YGa3(BO3)3(OH)3 (R3) | DFT-r2SCAN | magnetic moment: 0.00 μB/atom
Na₃LiNp₃Se₈ (R3̄m) | r²SCAN+rVV10 | magnetic moment: 0.00 μB/atom
EuNH (Pnma) | DFT-r2SCAN | magnetic moment: 2.33 μB/atom
Mn₃Ni₂Rh (P3̄m1) | DFT-r2SCAN | magnetic moment: 2.33 μB/atom
Fr2WF6 (I4/mmm) | r²SCAN+U | magnetic moment: 0.22 μB/atom
V₂CoPt₃ (Cmmm) | DFT-r2SCAN | magnetic moment: 0.00 μB/atom
Ga2SiS5 (C2221) | DFT-r2SCAN | magnetic moment: 0.00 μB/atom
BaCe₂CuSe₅ (I4/mcm) | r²SCAN+rVV10 | magnetic moment: 0.00 μB/atom
Mn₃FeIr₂ (Amm2) | DFT-r2SCAN | magnetic moment: 0.07 μB/atom
Sc₅Mg₂Co₂Pd (P4/mbm) | DFT-r2SCAN | magnetic moment: 0.00 μB/atom
Nd₂EuVSe₆ (P3̄m1) | DFT-r2SCAN (remark: 4f moments left out; the magnetic order is undecided) | magnetic moment: 0.90 μB/atom
CuMnAm₂O₆ (P2₁/c) | r²SCAN+U | magnetic moment: 1.40 μB/atom
Tl₂Ra₂Cu₂HgO₈ (I4mm) | r²SCAN+U | magnetic moment: 0.00 μB/atom
Cr4RuIr (F-43m) | DFT-r2SCAN | magnetic moment: 0.00 μB/atom
Sc₆Ru₄FeCo (Pmma), (2,2) superlattice | DFT-PBEsol | magnetic moment: 0.13 μB/atom
WMo2Ni3Pd3 (Pmmm) | DFT-r2SCAN | magnetic moment: 0.00 μB/atom
Cs₂NiPuO₆ (P3̄m1) | r²SCAN+U | magnetic moment: 0.00 μB/atom
BaSr4InAl5 (P-6m2) | DFT-r2SCAN | magnetic moment: 0.03 μB/atom
Cu₂SnSiO₆ (Pmm2), at the lattice parameters of Cu₂SnGeO₆ | rVV10 | magnetic moment: 0.20 μB/atom
VMnCoRu (F4̄3m) | DFT-r2SCAN | magnetic moment: 1.24 μB/atom
Na₂Pb₂TeSe₂ (R3m) | r²SCAN+rVV10 | magnetic moment: 0.00 μB/atom
PdCuAl₃ (Cmcm) | DFT-r2SCAN | magnetic moment: 0.00 μB/atom
Al₂SbAs (P4̄m2) | r²SCAN+rVV10 | magnetic moment: 0.00 μB/atom
eta-MgZn₂ | DFT-r2SCAN | magnetic moment: 0.00 μB/atom
MgCuSi2P4 (I-4) | DFT-r2SCAN | magnetic moment: 0.05 μB/atom
Y12Fe6Ga (Im-3) | DFT-r2SCAN | magnetic moment: 0.47 μB/atom
Mn₂CuAu₃ (Cmmm), shear strain of +3.6% between the [001] and [100] directions | DFT-r2SCAN | magnetic moment: 0.00 μB/atom
CsK₂VF₆ (P2₁/c) | r²SCAN+U | magnetic moment: 0.20 μB/atom
CsNpSeS (P3̄m1) | r²SCAN+rVV10 | magnetic moment: 1.00 μB/atom
GeAs₄Te₇ (P3̄m1) | optB86b-vdW | magnetic moment: 0.00 μB/atom
K4ZnP2 (R-3m) | DFT-r2SCAN | magnetic moment: 0.00 μB/atom
hexagonal U₃O₈, starting from the Amm2 structure | DFT-HSE06 | magnetic moment: 0.18 μB/atom